cubic BaNbO3 by DFT (r2SCAN) -> L* (CIELAB colour) 49, CIELAB a* 69, b* coordinate in CIELAB colour space 34, colour coordinate C* (CIELAB) 77
Cu2FeGeS4 (I-42m), at 300 K by DFT (r2SCAN) -> median heat-carrier MFP 170 nm, median group speed of heat-conducting phonon modes 2.7 km/s, median relaxation time τ of the heat carriers 59 ps
orthorhombic CaB2O4(001)/cubic CsCl(110) by r²SCAN+rVV10 with HSE06 band edges -> valence band offset of the film with respect to the substrate -1.16 eV, conduction band offset of the film with respect to the substrate -0.526 eV
Cd1 Cl1 F2 In1 (P4mm, no. 99) by HSEsol -> calculated band gap 2.61 eV
Al1 H1 O5 S1 (C2/c, no. 15) by DFT (r2SCAN) -> energy separation ΔE to the next valence band 0.25 eV
Ca5 Cd1 Pb3 (P6_3/mcm, no. 193) by DFT (r2SCAN) -> average Bader volume of Ca 16.1 Å³, average Bader volume of Cd 34.0 Å³, average Bader volume of Pb 52.4 Å³
MgSe/ZnCdSe (Zn fraction 0.0625) interface on a (001) GaSb substrate by HSE06 + spin-orbit coupling -> conduction band offset of the second layer with respect to the first layer -1.24 eV, valence band offset of the first layer with respect to the second layer -0.723 eV, calculated Eg(first layer) 3.36 eV, calculated Eg(second layer) 1.40 eV
Bi2 I3 P1 Sr6 (C2/m, no. 12) by r²SCAN+rVV10 -> shortest Sr–P distance 3.04 Å, shortest Sr–Bi distance 3.27 Å, shortest Sr–I distance 3.51 Å